First-principles data

SiS2 (F222); r2SCANh; volume of the unit cell: 1260 Å³; number of atoms in the cell: 48
TaNiCo₄ (F4̄3m); r2SCAN (remark: doubtful); volume of the unit cell: 285.7 Å³; number of formula units Z: 4
Ga₈BiAs₇ (F4̄3m); r2SCAN+rVV10; volume of the unit cell (64 atoms): 1506 Å³
PtCuAl₃ (P3̄m1); PBE; volume of the unit cell (Z = 2): 158.0 Å³; volume per atom: 15.80 Å³
Hg3S2Te (P3m1); r2SCAN; volume of the unit cell (Z = 1): 175.6 Å³; volume per atom: 29.27 Å³
K2NiF4-type Ba₂ZrS₄; r2SCAN; volume of the unit cell (Z = 2): 394.7 Å³; volume per atom: 28.19 Å³
Pb₂B₂O₅ (P1̄); MACE-MPA-0 (machine-learned potential); volume of the unit cell (Z = 2): 272.7 Å³
Pt₂MgGa (P4/mmm); PET-OMat-S (machine-learned potential); volume of the unit cell: 62.37 Å³; number of formula units Z: 1
A15 Fe; PBEsol; volume of the unit cell (8 atoms): 87.41 Å³; volume per atom: 10.93 Å³
YbNb₈C₆As₄ (P2/m); r2SCAN; volume of the unit cell: 282.5 Å³; number of atoms in the cell: 19
thortveitite-type In₂Si₂O₇; r2SCAN; volume of the unit cell: 263.8 Å³; number of formula units Z: 2
monoclinic Y2O3 (C2/m); PBEsol; volume of the unit cell: 404.4 Å³; number of formula units Z: 6; volume per atom: 13.48 Å³
HgS (P6₃mc); Stillinger-Weber (force field); volume of the unit cell (Z = 8): 402.0 Å³
CsRuCuAs₂ (I4̄m2); r2SCAN+rVV10; volume of the unit cell (Z = 2): 235.1 Å³
TiV₂Cr (Fm3̄m); MACE-MPA-0 (machine-learned potential); volume of the unit cell (16 atoms): 217.1 Å³; volume per atom: 13.57 Å³
CaPd₂Au₄ (I4/mmm); r2SCAN; volume of the unit cell: 259.3 Å³; number of atoms in the cell: 14; volume per atom: 18.52 Å³
SmOBr (P4/nmm); r2SCAN+rVV10; volume of the unit cell (6 atoms): 122.8 Å³
Pb₂HfZrO₆ (I4mm); SevenNet-0 (machine-learned potential); volume of the unit cell: 297.6 Å³; number of atoms in the cell: 20
K5TcO4Cl2 (Amm2); r2SCAN; volume of the unit cell: 547.4 Å³; number of formula units Z: 2
NiAg2Cu2Al5 (Cm); MACE-MPA-0 (machine-learned potential); volume of the unit cell: 303.8 Å³; number of formula units Z: 2
HfVTi₃S₁₀ (P3m1); r2SCAN+D3(BJ); volume of the unit cell: 290.2 Å³; number of atoms in the cell: 15
Mg2NCl (R-3m); r2SCAN+rVV10; volume of the unit cell (hexagonal axes, 12 atoms): 165.8 Å³; volume per atom: 13.82 Å³
SrTaO₂ (C2/m); vdW-DF-C09; volume of the unit cell (Z = 2): 104.4 Å³
In₂NiF₄ (I4/mmm); r2SCAN (remark: not the ground state); volume of the unit cell (Z = 2): 231.8 Å³
CrCo₅ (P1); PET-OMat-S (machine-learned potential); volume of the unit cell (6 atoms): 64.68 Å³
Pb₂CdSnTe₄ (Fmmm); PET-OMat-S (machine-learned potential); volume of the unit cell: 1066 Å³; number of atoms in the cell: 32
NiWSiO₆ (P2); r2SCAN+U; volume of the unit cell: 726.4 Å³; number of atoms in the cell: 63
CaAg₂GeO₄ (I4̄2m); PBEsol; volume of the unit cell: 240.5 Å³; number of formula units Z: 2
Mg₄Bi₂O (I4/mmm); MACE-MPA-0 (machine-learned potential); volume of the unit cell: 284.2 Å³; number of formula units Z: 2
InGaO₃ (Cm); LDA; volume of the unit cell (20 atoms): 232.6 Å³; volume per atom: 11.63 Å³
ZnTe; vdW-DF-cx; volume of the unit cell: 233.7 Å³; number of atoms in the cell: 8
Au8Zn2Al (C2/m); r2SCAN; volume of the unit cell: 372.5 Å³; number of atoms in the cell: 22